{"compound": "Al₂CuNi₂(11-20) surface", "space_group": "R3m", "system": "6.7 Å slab", "method": "r2SCAN", "calculated band gap Eg [eV]": 0.00}
{"compound": "B₂EuO₆Ra₂", "space_group": "C2/m", "method": "HSE06", "calculated minimum vertical gap between the valence and conduction bands [eV]": 1.73}
{"compound": "BaP₂Si₂", "space_group": "P4₂mc", "system": "positive charge carriers (holes)", "method": "r²SCAN+SOC", "remark": "The undoped crystal's own electrons and holes change the coefficient by 10 μV/K or more up to 10¹⁸ per cm³ at 900 K, and the second set's often at heavier doping and lower temperature too. Those values hang on the gap, and on giving electrons and holes the same relaxation time. r2SCAN usually makes a gap too narrow. HSE06 gives these bands a gap of 1.33 eV", "peak relaxation-time-normalized power factor at 600 K with S at least 100 μV K⁻¹ in absolute value [×10¹⁰ W/(m K² s)]": 6.0, "peak relaxation-time-normalized power factor at 900 K with S at least 100 μV K⁻¹ in absolute value [×10¹⁰ W/(m K² s)]": 11}
{"compound": "NNiSiY", "space_group": "P4/nmm", "system": "at the lattice parameters of LaNiSiN", "method": "HSE06", "density of electronic states g(E) within roughly 0.2 eV on either side of the Fermi level [states/eV per atom]": 0.346}
{"compound": "Cs2SN2", "space_group": "R-3m", "method": "HSE06", "calculated band gap Eg [eV]": 2.15}
{"compound": "CaMgNp₂O₈", "space_group": "Cmmm", "method": "r²SCAN+U", "total magnetic moment per atom [μB/atom]": 0.00}
{"compound": "IrRu₂V", "space_group": "P1", "method": "r2SCAN", "stiffness coefficient c44 [GPa]": 158, "stiffness coefficient c55 [GPa]": 152, "stiffness coefficient c66 [GPa]": 191, "stiffness coefficient c14 [GPa]": 2.1, "stiffness coefficient c15 [GPa]": 15.4, "stiffness coefficient c16 [GPa]": -25.0}
{"compound": "Al₁₂Rh₄Sr₃", "space_group": "P6₃/mmc", "method": "r2SCAN", "reflectivity (450 nm) [%]": 52, "reflectivity (550 nm) [%]": 47, "reflectivity (633 nm) [%]": 43, "reflectivity (650 nm) [%]": 43}
{"compound": "ordered Mg₀.₅Zn₀.₅Se₀.₅S₀.₅", "space_group": "P3m1", "method": "r2SCAN", "first-order pressure coefficient of the electronic gap [meV/GPa]": 52.4, "calculated bandgap volume deformation potential αV [eV]": -3.17, "calculated volume deformation potential of the minimum direct band gap [eV]": -3.17, "hydrostatic bulk modulus [GPa]": 60.4}
{"compound": "monoclinic GaTe", "system": "positive charge carriers (holes)", "method": "HSE06+SOC", "absolute Seebeck coefficient S(T = 900 K) at doping level N = 1e+18 cm⁻³ [μV K⁻¹]": 606, "absolute Seebeck coefficient S(T = 900 K) at doping level N = 1e+19 cm⁻³ [μV K⁻¹]": 408, "absolute Seebeck coefficient S(T = 900 K) at doping level N = 1e+20 cm⁻³ [μV K⁻¹]": 215, "absolute Seebeck coefficient S(T = 900 K) at doping level N = 1e+21 cm⁻³ [μV K⁻¹]": 68}
{"compound": "CuLuSrTe₃", "space_group": "Cmcm", "method": "r²SCAN+rVV10", "mean net atomic charge of Sr from Bader analysis [e]": 1.49, "mean net atomic charge of Lu from Bader analysis [e]": 1.80, "mean net atomic charge of Cu from Bader analysis [e]": 0.14, "mean net atomic charge of Te from Bader analysis [e]": -1.15}
{"compound": "CrF₆In₂Zn", "space_group": "I4/mmm", "method": "r²SCAN+U", "energy above hull (E_hull) [meV per atom]": 99, "D_calc [g/cm^3]": 5.20}
{"compound": "zinc blende-type BP(110) covered by Sb(0001)", "method": "r²SCAN+rVV10 with HSE06 band edges", "electron barrier height [eV]": 0.98}
{"compound": "Sc4FeAg", "space_group": "C2/c", "method": "r2SCAN", "EFG Vzz (Fe) [×10²¹ V/m²]": -4.52, "electric field gradient asymmetry η at the iron nucleus": 0.02, "EFG Vzz (Ag) [×10²¹ V/m²]": 6.88, "electric field gradient asymmetry η at the silver nucleus": 0.89}
{"compound": "CeCl₆CuNa", "space_group": "C2/c", "method": "HSE06", "calculated minimum vertical gap between the valence and conduction bands [eV]": 1.27}
{"compound": "PrRu3B2", "space_group": "P6/mmm", "method": "r2SCAN", "Pr 5d PDOS at EF (states/eV/Pr atom)": 0.17, "Ru 4d PDOS at EF (states/eV/Ru atom)": 1.01, "B 2p PDOS at EF (states/eV/B atom)": 0.15}
{"compound": "As₄Ba₄Ge", "space_group": "P-43n", "method": "HSE06", "calculated band gap Eg [eV]": 1.47}
{"compound": "LaAgHg", "space_group": "P-6m2", "method": "r2SCAN", "formation enthalpy [eV atom⁻¹]": -0.47}
{"compound": "Ba2ScGaSe5", "space_group": "Cmc21", "system": "at 300 K", "method": "r²SCAN+rVV10", "frequency at which the normalised accumulated lattice thermal conductivity reaches 50% [cm-1]": 38, "frequency at which the normalised accumulated lattice thermal conductivity reaches 90% [cm-1]": 105}
{"compound": "Pu2Br3F", "space_group": "C2/m", "method": "r²SCAN+U", "EFG Vzz (F) [×10²¹ V/m²]": -1.32, "electric field gradient asymmetry η at the fluorine nucleus": 0.02}
{"compound": "GeMnTe₄Tl₂", "space_group": "I-42m", "method": "r²SCAN+rVV10", "Curie–Weiss temperature [K]": -130}
{"compound": "GaGeI₃", "space_group": "Cmcm", "method": "HSE06", "calculated band gap Eg [eV]": 2.15}
{"compound": "beta-BMo(111) surface", "space_group": "Cmcm", "method": "r2SCAN", "work function [eV]": 4.74}
{"compound": "GaRu₅Sc₆", "space_group": "Immm", "method": "r2SCAN", "⟨ε2^inter⟩ (800–2500 nm)": 45}